Calculated properties

CaRh3Si2 [Imma] / r²SCAN / cell volume V (Z = 4) 380.6 Å³ / volume per atom 15.86 Å³
LaHfSn3 [P6_3/mmc] / r²SCAN / cell volume V 272.4 Å³ / number of atoms in the cell 10
InIrO [P-3] / r²SCAN / cell volume V (72 atoms) 1056 Å³
V2Co3 [I4/mmm] / r²SCAN+rVV10 / cell volume V (10 atoms) 113.3 Å³
BaMg2LaFe [P4/mmm] / AM05 / cell volume V (5 atoms) 138.1 Å³
ScCu2PS2 [I4/mmm] / PET-OMat-S (machine-learned potential) / cell volume V 222.3 Å³ / number of formula units Z 2
Gd3InO6 [Ia-3] / HSE06 / cell volume V 1208 Å³ / number of formula units Z 8
Fr2Hg3Po2 [C2/m] / r²SCAN+rVV10 / cell volume V (Z = 2) 580.7 Å³
C3H10N10O [P-1] / r²SCAN+rVV10 / cell volume V (48 atoms) 406.6 Å³
TiSi [P4/mmm] / PBEsol / cell volume V (Z = 1) 28.07 Å³
InAl4Sb4As [R3m] / MS2 / cell volume V (hexagonal axes) 870.5 Å³ / number of formula units Z 3 / volume per atom 29.02 Å³
TaSbO4 [Pna2_1] / HSE06 / cell volume V 327.8 Å³ / number of formula units Z 4
PbSnSe2 [Amm2] / r²SCAN+rVV10 / cell volume V 219.9 Å³ / number of atoms in the cell 8
InClF2 [P-1] / r²SCAN+rVV10 / cell volume V (16 atoms) 320.2 Å³
ScLuAl2O6 [I-42m] / MACE-MPA-0 (machine-learned potential) / cell volume V (20 atoms) 194.7 Å³
Fe5B2P [I4/mcm] / r²SCAN / cell volume V (Z = 4) 309.8 Å³ / volume per atom 9.680 Å³